Simulation summary

Task: estimate the r2SCAN result for γ-copper molybdate (at 300 K).
Answer: frequency below which phonons contribute 50% of κ_L 50 cm^-1 and frequency below which phonons contribute 90% of κ_L 205 cm^-1

Task: estimate the r2SCAN+rVV10 result for α-quartz germanium dioxide.
Answer: heat of formation -1.80 eV/atom
When it is measured, the formation enthalpy is -131.7 kcal/mol (quartz type).

Q: What does r2SCAN give for BaDy2O5Pd (P4/mbm, #127)?
A: The electron effective mass for density of states calculations is 8.7 m₀, the CB effective density of states at 300 K is 6.5e+20 cm⁻³, the energy difference between the first and second conduction bands is 0.00 eV, the m_h* is 3.0 m₀, the hole DOS effective mass is 5.4 m₀ and the 300 K effective density of valence-band states N_V is 3.1e+20 cm⁻³.

Task: estimate the r2SCAN result for Al3Dy (P63/mmc, #194).
Answer: reflectivity (450 nm) 60 %, reflectivity (550 nm) 59 %, reflectivity (633 nm) 59 % and reflectivity (650 nm) 59 %